DFT results

1. Ca$_{2}$ScPd$_{9}$ [P4/mmm]: r2SCAN mean Bader atomic volume of calcium 11.3 Å³, mean Bader atomic volume of scandium 9.8 Å³, mean Bader atomic volume of palladium 18.6 Å³
2. YMg$_{2}$Zn$_{9}$ [R$\bar{3}$m]: r2SCAN electric field gradient V$_{zz}$ at Y 1.88 ×10²¹ V/m², asymmetry parameter of the electric field gradient at Y 0.00, electric field gradient V$_{zz}$ at Mg -0.15 ×10²¹ V/m², asymmetry parameter of the electric field gradient at Mg 0.00, magnitude of e²qQ/h at the Mg site 0.733 MHz, highest nuclear quadrupole resonance frequency of magnesium 0.220 MHz
3. C$_{14}$H$_{18}$Cl$_{2}$N$_{2}$O$_{2}$Ti [Cc]: r2SCAN+rVV10 electric field gradient V$_{zz}$ at Ti -6.74 ×10²¹ V/m², asymmetry parameter of the electric field gradient at Ti 0.83, magnitude of e²qQ/h at the Ti site 40.3 MHz, highest nuclear quadrupole resonance frequency of titanium 8.00 MHz
4. Mg$_{3}$TcN$_{4}$ [Pmn2$_{1}$]: r2SCAN, from the Fermi surface mean intraband plasma frequency 0.47 eV
5. GdPd3 [Pm-3m]: r2SCAN mean Bader atomic volume of gadolinium 15.0 Å³, mean Bader atomic volume of palladium 18.2 Å³
6. (10$\bar{1}$1) Ni$_{4}$Ga$_{3}$Si surface [R3]: r2SCAN (remark: on the second side of (10−11), next to Ni) H$_{2}$ dissociation barrier relative to the adsorbed molecule at the r2SCAN level 0.31 eV, E$_{TS}$ for H$_{2}$ dissociation in r2SCAN -0.11 eV
7. ZrTiO$_{3}$ [C2]: r2SCAN+U calculated energy band gap 0.70 eV
8. Ac2SeSTe [P3m1]: PBEsol calculated energy band gap 1.99 eV